Co2MnGe0.5Ga0.5 (Fm-3m), random alloy by r2SCAN meta-GGA → ΔE$_{mix}$ -7.9 meV/atom, Ω (regular solution model) -0.126 eV per shared site, net spin moment m$_s$ 1.16 Bohr magnetons per atom, ρ 8.85 g/cm3, excess volume relative to Vegard's law -0.1 %
Nb$_{0.75}$Ti$_{2.25}$Se$_4$ (P6$_3$/m), disordered solid solution by r2SCAN meta-GGA → ΔE$_{mix}$ 10.5 meV/atom, Ω (regular solution model) 0.130 eV per shared site, ρ 5.36 g/cm3, excess volume relative to Vegard's law -0.1 %
Ni$_x$Mg$_{1-x}$O (x = 0.25) (Fm$\bar{3}$m), disordered solid solution by r²SCAN+U → ΔE$_{mix}$ -6.3 meV/atom, Ω (regular solution model) -0.067 eV per shared site, ρ 4.39 g/cm3, excess volume relative to Vegard's law -0.1 %
(La$_x$Bi$_{1-x}$)$_2$Sn$_2$O$_7$ (x = 0.9) (Fd$\bar{3}$m), disordered solid solution by r2SCAN meta-GGA (remark: The cell didn't keep the structure that is given, since the atoms of one kind of site moved 0.08 Å together, so its values are those of a distorted form) → ΔE$_{mix}$ -2.3 meV/atom, Ω (regular solution model) -0.140 eV per shared site, ρ 6.91 g/cm3, excess volume relative to Vegard's law 0.2 %
W(Te$_{1-x}$Se$_x$)$_2$ (x = 0.75) (P6$_3$/mmc), disordered solid solution by r²SCAN+rVV10 → ΔE$_{mix}$ 14.5 meV/atom, Ω (regular solution model) 0.116 eV per shared site, ρ 9.17 g/cm3, excess volume relative to Vegard's law 1.1 %
Sn$_x$Pt$_{1-x}$Se$_2$ (x = 0.857) (P$\bar{3}$m1), disordered solid solution by r²SCAN+rVV10 → ΔE$_{mix}$ -10.6 meV/atom, Ω (regular solution model) -0.261 eV per shared site, ρ 6.18 g/cm3, excess volume relative to Vegard's law 0.8 %
Ca$_x$Sr$_{1-x}$SnO$_3$ (x = 0.375) (Pnma), disordered solid solution by r2SCAN meta-GGA → ΔE$_{mix}$ 10.3 meV/atom, Ω (regular solution model) 0.221 eV per shared site, ρ 6.07 g/cm3, excess volume relative to Vegard's law 0.2 %
W$_{2.5}$V$_{2.5}$Si$_3$ (I4/mcm), disordered solid solution by r2SCAN meta-GGA → ΔE$_{mix}$ -40.8 meV/atom, Ω (regular solution model) -0.261 eV per shared site, ρ 10.27 g/cm3, excess volume relative to Vegard's law 0.2 %